Calculated properties

DFT-r2SCAN run on PtCuAuZn intermetallic (Pmmm) finished: interband ε2 (0.5 eV) = 20, interband ε2 (0.75 eV) = 24, interband ε2 (1 eV) = 33, interband ε2 (1.25 eV) = 34, interband ε2 (1.5 eV) = 29, interband ε2 (2 eV) = 18
DFT-r2SCAN run on Ti2V2Ni intermetallic (I4/mmm) finished: interband ε2 (3 eV) = 19, interband ε2 (5 eV) = 7.6
DFT-r2SCAN run on SrAgAl2Si (Imm2) finished: interband ε2 (0.5 eV) = 11, interband ε2 (0.75 eV) = 20, interband ε2 (1 eV) = 13, interband ε2 (1.25 eV) = 16, interband ε2 (1.5 eV) = 14, interband ε2 (2 eV) = 18
DFT-r2SCAN run on Ca4CuAu intermetallic (C2/c) finished: interband ε2 (0.5 eV) = 83, interband ε2 (0.75 eV) = 51, interband ε2 (1 eV) = 30, interband ε2 (1.25 eV) = 18, interband ε2 (1.5 eV) = 12, interband ε2 (2 eV) = 7.8
DFT-r2SCAN run on LaNiN (P42/mmc) finished: interband ε2 (0.5 eV) = 30, interband ε2 (0.75 eV) = 24, interband ε2 (1 eV) = 16, interband ε2 (1.25 eV) = 12, interband ε2 (1.5 eV) = 13, interband ε2 (2 eV) = 14
DFT-r2SCAN run on Ca2Au2Sn (C2/c) finished: interband ε2 (0.5 eV) = 69, interband ε2 (0.75 eV) = 64, interband ε2 (1 eV) = 47, interband ε2 (1.25 eV) = 33, interband ε2 (1.5 eV) = 22, interband ε2 (2 eV) = 17
DFT-r2SCAN run on Sr3Au4Al2 (C2/m) finished: interband ε2 (0.5 eV) = 75, interband ε2 (0.75 eV) = 54, interband ε2 (1 eV) = 33, interband ε2 (1.25 eV) = 24, interband ε2 (1.5 eV) = 17, interband ε2 (2 eV) = 14
DFT-r2SCAN run on Sr3Pd2Zn2P4 (strontium palladium zinc phosphide) (P-3m1) finished: interband ε2 (3 eV) = 8.9, interband ε2 (5 eV) = 7.9
DFT-r2SCAN run on Ir2Zn3Sn2 intermetallic (P63/mmc) finished: interband ε2 (3 eV) = 12, interband ε2 (5 eV) = 8.2
DFT-r2SCAN run on Ca2Rh4SnGe3 (calcium rhodium tin germanide) (P-4m2) finished: interband ε2 (3 eV) = 7.9, interband ε2 (5 eV) = 6.3
DFT-r2SCAN run on Sc2MnAl3 (P63/mmc) finished: interband ε2 (3 eV) = 12, interband ε2 (5 eV) = 11
DFT-r2SCAN run on Li2HfPd2 (I4/mmm) finished: interband ε2 (3 eV) = 7.5, interband ε2 (5 eV) = 6.6
DFT-r2SCAN run on ordered RhIn0.5Al0.5 (P4/mmm) finished: interband ε2 (0.5 eV) = 26, interband ε2 (0.75 eV) = 23, interband ε2 (1 eV) = 21, interband ε2 (1.25 eV) = 20, interband ε2 (1.5 eV) = 17, interband ε2 (2 eV) = 15
DFT-r2SCAN run on Ag6Ga5 intermetallic (C2/m) finished: interband ε2 (3 eV) = 6.9, interband ε2 (5 eV) = 3.4
DFT-r2SCAN run on CuPdSe2 (copper palladium selenide) (Pmna) finished: interband ε2 (0.5 eV) = 9.8, interband ε2 (0.75 eV) = 8.9, interband ε2 (1 eV) = 6.6, interband ε2 (1.25 eV) = 13, interband ε2 (1.5 eV) = 15, interband ε2 (2 eV) = 12
DFT-r2SCAN run on LaGaN (lanthanum gallium nitride) (Cmcm) finished: interband ε2 (0.5 eV) = 19, interband ε2 (0.75 eV) = 6.8, interband ε2 (1 eV) = 8.4, interband ε2 (1.25 eV) = 9.5, interband ε2 (1.5 eV) = 5.6, interband ε2 (2 eV) = 7.7
r2SCAN+rVV10 run on Y6Bi2SbTe3 (C2/m) finished: interband ε2 (0.5 eV) = 5.6, interband ε2 (0.75 eV) = 1.7, interband ε2 (1 eV) = 0.85, interband ε2 (1.25 eV) = 1.0, interband ε2 (1.5 eV) = 2.7, interband ε2 (2 eV) = 5.4
DFT-r2SCAN run on YScMgRu (P4mm) finished: interband ε2 (0.5 eV) = 79, interband ε2 (0.75 eV) = 27, interband ε2 (1 eV) = 30, interband ε2 (1.25 eV) = 26, interband ε2 (1.5 eV) = 21, interband ε2 (2 eV) = 21
DFT-r2SCAN run on YPd5As2 (yttrium palladium arsenide) (Immm) finished: interband ε2 (3 eV) = 9.8, interband ε2 (5 eV) = 5.8
DFT-r2SCAN run on AgPt2S4 (silver platinum sulfide) (Fd-3m) finished: interband ε2 (3 eV) = 11, interband ε2 (5 eV) = 5.0
DFT-r2SCAN run on Ni8Al intermetallic (I4/mmm) finished: interband ε2 (0.5 eV) = 86, interband ε2 (0.75 eV) = 45, interband ε2 (1 eV) = 38, interband ε2 (1.25 eV) = 35, interband ε2 (1.5 eV) = 27, interband ε2 (2 eV) = 21
DFT-r2SCAN run on TiW2Cr intermetallic (F-43m) finished: interband ε2 (3 eV) = 20, interband ε2 (5 eV) = 18
DFT-r2SCAN run on W5Al intermetallic (Cmmm) finished: interband ε2 (3 eV) = 19, interband ε2 (5 eV) = 17
DFT-r2SCAN run on FeCu4Zn5 (P4/mmm) finished: interband ε2 (0.5 eV) = 75, interband ε2 (0.75 eV) = 29, interband ε2 (1 eV) = 15, interband ε2 (1.25 eV) = 11, interband ε2 (1.5 eV) = 11, interband ε2 (2 eV) = 11